Computed values

| crystal | space group | system | method | remark | result |
|---|---|---|---|---|---|
| BaLaCuSe3 | Cmcm | hole carriers | r2SCAN with spin–orbit coupling | - | thermoelectric power (TEP) at 600 K with doping of 1e+18 per cubic centimetre 650 uV/K; thermoelectric power (TEP) at 600 K with doping of 1e+19 per cubic centimetre 452 uV/K; thermoelectric power (TEP) at 600 K with doping of 1e+20 per cubic centimetre 264 uV/K; thermoelectric power (TEP) at 600 K with doping of 1e+21 per cubic centimetre 117 uV/K |
| SrGa2SiO6 | C2/c | conduction electrons | r2SCAN with spin–orbit coupling | - | thermoelectric power (TEP) at 600 K with doping of 1e+18 per cubic centimetre -477 uV/K; thermoelectric power (TEP) at 600 K with doping of 1e+19 per cubic centimetre -282 uV/K; thermoelectric power (TEP) at 600 K with doping of 1e+20 per cubic centimetre -113 uV/K |
| CdBeTe2 | I-42d | holes | HSE06 with spin–orbit coupling | - | thermoelectric power (TEP) at 600 K with doping of 1e+18 per cubic centimetre 553 uV/K; thermoelectric power (TEP) at 600 K with doping of 1e+19 per cubic centimetre 356 uV/K; thermoelectric power (TEP) at 600 K with doping of 1e+20 per cubic centimetre 175 uV/K; thermoelectric power (TEP) at 600 K with doping of 1e+21 per cubic centimetre 60 uV/K |
| GaTaO4 | Cmmm | holes | HSE06 with spin–orbit coupling | - | thermoelectric power (TEP) at 600 K with doping of 1e+18 per cubic centimetre 658 uV/K; thermoelectric power (TEP) at 600 K with doping of 1e+19 per cubic centimetre 460 uV/K; thermoelectric power (TEP) at 600 K with doping of 1e+20 per cubic centimetre 266 uV/K; thermoelectric power (TEP) at 600 K with doping of 1e+21 per cubic centimetre 110 uV/K |
| NdCuW2O8 | P-1 | electrons | r2SCAN with spin–orbit coupling | - | thermoelectric power (TEP) at 600 K with doping of 1e+18 per cubic centimetre -693 uV/K; thermoelectric power (TEP) at 600 K with doping of 1e+19 per cubic centimetre -495 uV/K; thermoelectric power (TEP) at 600 K with doping of 1e+20 per cubic centimetre -298 uV/K; thermoelectric power (TEP) at 600 K with doping of 1e+21 per cubic centimetre -117 uV/K |
| BaZn(SeO4)2 | R-3 | conduction electrons | r2SCAN with spin–orbit coupling | - | thermoelectric power (TEP) at 600 K with doping of 1e+18 per cubic centimetre -496 uV/K; thermoelectric power (TEP) at 600 K with doping of 1e+19 per cubic centimetre -301 uV/K; thermoelectric power (TEP) at 600 K with doping of 1e+20 per cubic centimetre -127 uV/K |
| NaMgAs | P4/nmm | electrons | HSE06 with spin–orbit coupling | - | thermoelectric power (TEP) at 600 K with doping of 1e+18 per cubic centimetre -348 uV/K; thermoelectric power (TEP) at 600 K with doping of 1e+19 per cubic centimetre -166 uV/K; thermoelectric power (TEP) at 600 K with doping of 1e+20 per cubic centimetre -72 uV/K |
| CrB-type VB | Cmcm | hole carriers | HSE06 with spin–orbit coupling | - | thermoelectric power (TEP) at 600 K with doping of 1e+18 per cubic centimetre -31 uV/K; thermoelectric power (TEP) at 600 K with doping of 1e+19 per cubic centimetre -31 uV/K; thermoelectric power (TEP) at 600 K with doping of 1e+20 per cubic centimetre -31 uV/K; thermoelectric power (TEP) at 600 K with doping of 1e+21 per cubic centimetre -32 uV/K |
| BiB2O4F | P32 | hole carriers | HSE06 with spin–orbit coupling | - | thermoelectric power (TEP) at 600 K with doping of 1e+18 per cubic centimetre 831 uV/K; thermoelectric power (TEP) at 600 K with doping of 1e+19 per cubic centimetre 633 uV/K; thermoelectric power (TEP) at 600 K with doping of 1e+20 per cubic centimetre 434 uV/K; thermoelectric power (TEP) at 600 K with doping of 1e+21 per cubic centimetre 236 uV/K |
| skutterudite RhSb3 | - | conduction electrons | r2SCAN with spin–orbit coupling | The undoped crystal's own electrons and holes change the coefficient by 10 μV/K or more up to 10¹⁹ per cm³ at 300 K, up to 10²⁰ at 600 K and up to 10²⁰ at 900 K, and the second set's often at heavier doping and lower temperature too. Those values, of which some even have their sign reversed, hang on the gap, and on giving electrons and holes the same relaxation time. HSE06 gives these bands a gap of 0.09 eV | thermoelectric power (TEP) at 600 K with doping of 1e+18 per cubic centimetre 25 uV/K; thermoelectric power (TEP) at 600 K with doping of 1e+19 per cubic centimetre -62 uV/K; thermoelectric power (TEP) at 600 K with doping of 1e+20 per cubic centimetre -241 uV/K; thermoelectric power (TEP) at 600 K with doping of 1e+21 per cubic centimetre -113 uV/K |
| TeOF2 | P21 | hole carriers | HSE06 with spin–orbit coupling | - | thermoelectric power (TEP) at 600 K with doping of 1e+18 per cubic centimetre 704 uV/K; thermoelectric power (TEP) at 600 K with doping of 1e+19 per cubic centimetre 506 uV/K; thermoelectric power (TEP) at 600 K with doping of 1e+20 per cubic centimetre 310 uV/K; thermoelectric power (TEP) at 600 K with doping of 1e+21 per cubic centimetre 130 uV/K |
| CuHg2GaTe4 | I-42m | hole carriers | r2SCAN with spin–orbit coupling | The undoped crystal's own electrons and holes change the coefficient by 10 μV/K or more up to 10¹⁹ per cm³ at 300 K, up to 10¹⁹ at 600 K and up to 10²⁰ at 900 K, and the second set's often at heavier doping and lower temperature too. Those values, of which some even have their sign reversed, hang on the gap, and on giving electrons and holes the same relaxation time. r2SCAN usually makes a gap too narrow | thermoelectric power (TEP) at 600 K with doping of 1e+18 per cubic centimetre -53 uV/K; thermoelectric power (TEP) at 600 K with doping of 1e+19 per cubic centimetre 119 uV/K; thermoelectric power (TEP) at 600 K with doping of 1e+20 per cubic centimetre 161 uV/K; thermoelectric power (TEP) at 600 K with doping of 1e+21 per cubic centimetre 60 uV/K |
| chalcopyrite MgSnP2 | - | conduction electrons | HSE06 with spin–orbit coupling | - | thermoelectric power (TEP) at 600 K with doping of 1e+18 per cubic centimetre -402 uV/K; thermoelectric power (TEP) at 600 K with doping of 1e+19 per cubic centimetre -234 uV/K; thermoelectric power (TEP) at 600 K with doping of 1e+20 per cubic centimetre -175 uV/K; thermoelectric power (TEP) at 600 K with doping of 1e+21 per cubic centimetre -110 uV/K |
| NaSr3BiO6 | R-3c | electrons | HSE06 with spin–orbit coupling | - | thermoelectric power (TEP) at 600 K with doping of 1e+18 per cubic centimetre -488 uV/K; thermoelectric power (TEP) at 600 K with doping of 1e+19 per cubic centimetre -292 uV/K; thermoelectric power (TEP) at 600 K with doping of 1e+20 per cubic centimetre -121 uV/K |
| CaBi2O4 | Imma | hole carriers | r2SCAN with spin–orbit coupling | - | thermoelectric power (TEP) at 600 K with doping of 1e+18 per cubic centimetre 708 uV/K; thermoelectric power (TEP) at 600 K with doping of 1e+19 per cubic centimetre 510 uV/K; thermoelectric power (TEP) at 600 K with doping of 1e+20 per cubic centimetre 313 uV/K; thermoelectric power (TEP) at 600 K with doping of 1e+21 per cubic centimetre 126 uV/K |
| half-Heusler TiCoSb | F-43m | holes | r2SCAN with spin–orbit coupling | The undoped crystal's own electrons and holes change the coefficient by 10 μV/K or more up to 10¹⁸ per cm³ at 900 K, and the second set's often at heavier doping and lower temperature too. Those values hang on the gap, and on giving electrons and holes the same relaxation time. HSE06 gives these bands a gap of 1.40 eV | thermoelectric power (TEP) at 600 K with doping of 1e+18 per cubic centimetre 828 uV/K; thermoelectric power (TEP) at 600 K with doping of 1e+19 per cubic centimetre 630 uV/K; thermoelectric power (TEP) at 600 K with doping of 1e+20 per cubic centimetre 434 uV/K; thermoelectric power (TEP) at 600 K with doping of 1e+21 per cubic centimetre 248 uV/K |
| Pb2(HF2)(PF6)F2 | P-1 | conduction electrons | HSE06 with spin–orbit coupling | - | thermoelectric power (TEP) at 600 K with doping of 1e+18 per cubic centimetre -783 uV/K; thermoelectric power (TEP) at 600 K with doping of 1e+19 per cubic centimetre -585 uV/K; thermoelectric power (TEP) at 600 K with doping of 1e+20 per cubic centimetre -386 uV/K; thermoelectric power (TEP) at 600 K with doping of 1e+21 per cubic centimetre -187 uV/K |
| GeNb2O6 | C2/c | hole carriers | r2SCAN with spin–orbit coupling | - | thermoelectric power (TEP) at 600 K with doping of 1e+18 per cubic centimetre 704 uV/K; thermoelectric power (TEP) at 600 K with doping of 1e+19 per cubic centimetre 506 uV/K; thermoelectric power (TEP) at 600 K with doping of 1e+20 per cubic centimetre 308 uV/K; thermoelectric power (TEP) at 600 K with doping of 1e+21 per cubic centimetre 119 uV/K |
| γ-P3N5 | Imm2 | conduction electrons | r2SCAN with spin–orbit coupling | - | thermoelectric power (TEP) at 600 K with doping of 1e+18 per cubic centimetre -674 uV/K; thermoelectric power (TEP) at 600 K with doping of 1e+19 per cubic centimetre -476 uV/K; thermoelectric power (TEP) at 600 K with doping of 1e+20 per cubic centimetre -279 uV/K; thermoelectric power (TEP) at 600 K with doping of 1e+21 per cubic centimetre -98 uV/K |
| Ca4(CN2)N2 | Pnma | conduction electrons | r2SCAN with spin–orbit coupling | - | thermoelectric power (TEP) at 600 K with doping of 1e+18 per cubic centimetre -516 uV/K; thermoelectric power (TEP) at 600 K with doping of 1e+19 per cubic centimetre -320 uV/K; thermoelectric power (TEP) at 600 K with doping of 1e+20 per cubic centimetre -141 uV/K |
| HfTi2N4 | Cmcm | hole carriers | r2SCAN with spin–orbit coupling | The undoped crystal's own electrons and holes change the coefficient by 10 μV/K or more up to 10²¹ per cm³ at 300 K, up to 10²¹ at 600 K and up to 10²¹ at 900 K, and the second set's often at heavier doping and lower temperature too. Those values hang on the overlap, and on giving electrons and holes the same relaxation time. r2SCAN can close a real gap. HSE06 gives these bands no gap | thermoelectric power (TEP) at 600 K with doping of 1e+18 per cubic centimetre 2 uV/K; thermoelectric power (TEP) at 600 K with doping of 1e+19 per cubic centimetre 3 uV/K; thermoelectric power (TEP) at 600 K with doping of 1e+20 per cubic centimetre 6 uV/K; thermoelectric power (TEP) at 600 K with doping of 1e+21 per cubic centimetre 34 uV/K |
| In6MoO12 | R-3 | electrons | HSE06 with spin–orbit coupling | - | thermoelectric power (TEP) at 600 K with doping of 1e+18 per cubic centimetre -774 uV/K; thermoelectric power (TEP) at 600 K with doping of 1e+19 per cubic centimetre -576 uV/K; thermoelectric power (TEP) at 600 K with doping of 1e+20 per cubic centimetre -377 uV/K; thermoelectric power (TEP) at 600 K with doping of 1e+21 per cubic centimetre -177 uV/K |
| DyCdGa | P-62m | hole carriers | HSE | - | thermoelectric power (TEP) at 600 K with doping of 1e+18 per cubic centimetre -19 uV/K; thermoelectric power (TEP) at 600 K with doping of 1e+19 per cubic centimetre -19 uV/K; thermoelectric power (TEP) at 600 K with doping of 1e+20 per cubic centimetre -19 uV/K; thermoelectric power (TEP) at 600 K with doping of 1e+21 per cubic centimetre 27 uV/K |
| SiAsS3 | C2/m | hole carriers | HSE06 with spin–orbit coupling | - | thermoelectric power (TEP) at 600 K with doping of 1e+18 per cubic centimetre 693 uV/K; thermoelectric power (TEP) at 600 K with doping of 1e+19 per cubic centimetre 495 uV/K; thermoelectric power (TEP) at 600 K with doping of 1e+20 per cubic centimetre 298 uV/K; thermoelectric power (TEP) at 600 K with doping of 1e+21 per cubic centimetre 114 uV/K |
| AuGa5Te8 | C2 | hole carriers | HSE06 with spin–orbit coupling | - | thermoelectric power (TEP) at 600 K with doping of 1e+18 per cubic centimetre 437 uV/K; thermoelectric power (TEP) at 600 K with doping of 1e+19 per cubic centimetre 342 uV/K; thermoelectric power (TEP) at 600 K with doping of 1e+20 per cubic centimetre 184 uV/K; thermoelectric power (TEP) at 600 K with doping of 1e+21 per cubic centimetre 53 uV/K |
| InSe2 | C2/m | electrons | HSE06 with spin–orbit coupling | - | thermoelectric power (TEP) at 600 K with doping of 1e+18 per cubic centimetre -395 uV/K; thermoelectric power (TEP) at 600 K with doping of 1e+19 per cubic centimetre -211 uV/K; thermoelectric power (TEP) at 600 K with doping of 1e+20 per cubic centimetre -120 uV/K; thermoelectric power (TEP) at 600 K with doping of 1e+21 per cubic centimetre -74 uV/K |
| CdSnGeAsP | P1 | conduction electrons | r2SCAN with spin–orbit coupling | The undoped crystal's own electrons and holes change the coefficient by 10 μV/K or more up to 10²⁰ per cm³ at 300 K, up to 10²⁰ at 600 K and up to 10²⁰ at 900 K, and the second set's often at heavier doping and lower temperature too. Those values hang on the overlap, and on giving electrons and holes the same relaxation time. r2SCAN can close a real gap. HSE06 gives these bands a gap of 0.04 eV | thermoelectric power (TEP) at 600 K with doping of 1e+18 per cubic centimetre -39 uV/K; thermoelectric power (TEP) at 600 K with doping of 1e+19 per cubic centimetre -45 uV/K; thermoelectric power (TEP) at 600 K with doping of 1e+20 per cubic centimetre -90 uV/K; thermoelectric power (TEP) at 600 K with doping of 1e+21 per cubic centimetre -57 uV/K |
| Ge | P43212 | hole carriers | HSE06 with spin–orbit coupling | - | thermoelectric power (TEP) at 600 K with doping of 1e+18 per cubic centimetre 632 uV/K; thermoelectric power (TEP) at 600 K with doping of 1e+19 per cubic centimetre 435 uV/K; thermoelectric power (TEP) at 600 K with doping of 1e+20 per cubic centimetre 243 uV/K; thermoelectric power (TEP) at 600 K with doping of 1e+21 per cubic centimetre 91 uV/K |
| La4N2S3 | Pnnm | hole carriers | r2SCAN with spin–orbit coupling | - | thermoelectric power (TEP) at 600 K with doping of 1e+18 per cubic centimetre 643 uV/K; thermoelectric power (TEP) at 600 K with doping of 1e+19 per cubic centimetre 445 uV/K; thermoelectric power (TEP) at 600 K with doping of 1e+20 per cubic centimetre 249 uV/K; thermoelectric power (TEP) at 600 K with doping of 1e+21 per cubic centimetre 83 uV/K |
| Y2Si3O3N4 melilite | - | hole carriers | HSE06 with spin–orbit coupling | - | thermoelectric power (TEP) at 600 K with doping of 1e+18 per cubic centimetre 662 uV/K; thermoelectric power (TEP) at 600 K with doping of 1e+19 per cubic centimetre 464 uV/K; thermoelectric power (TEP) at 600 K with doping of 1e+20 per cubic centimetre 271 uV/K; thermoelectric power (TEP) at 600 K with doping of 1e+21 per cubic centimetre 104 uV/K |
| MoAlB MAB phase | - | hole carriers | r2SCAN with spin–orbit coupling | The undoped crystal's own electrons and holes change the coefficient by 10 μV/K or more up to 10²¹ per cm³ at 300 K, up to 10²¹ at 600 K and up to 10²¹ at 900 K, and the second set's often at heavier doping and lower temperature too. Those values, of which some even have their sign reversed, hang on the overlap, and on giving electrons and holes the same relaxation time. r2SCAN can close a real gap. HSE06 gives these bands no gap | thermoelectric power (TEP) at 600 K with doping of 1e+18 per cubic centimetre -18 uV/K; thermoelectric power (TEP) at 600 K with doping of 1e+19 per cubic centimetre -18 uV/K; thermoelectric power (TEP) at 600 K with doping of 1e+20 per cubic centimetre -17 uV/K; thermoelectric power (TEP) at 600 K with doping of 1e+21 per cubic centimetre -11 uV/K |
| AlSiP | P3m1 | conduction electrons | HSE06 with spin–orbit coupling | - | thermoelectric power (TEP) at 600 K with doping of 1e+18 per cubic centimetre -584 uV/K; thermoelectric power (TEP) at 600 K with doping of 1e+19 per cubic centimetre -387 uV/K; thermoelectric power (TEP) at 600 K with doping of 1e+20 per cubic centimetre -200 uV/K; thermoelectric power (TEP) at 600 K with doping of 1e+21 per cubic centimetre -76 uV/K |